LaWN2 (1 1 2) (space group Pnma, #62)
functional: r²SCAN
r2SCAN-calculated energy of nondissociative adsorption of CH4: -0.20 eV

CaHf7C4N4 (01-12) (space group R3m, #160)
functional: r²SCAN
r2SCAN-calculated energy of nondissociative adsorption of CH4: -0.13 eV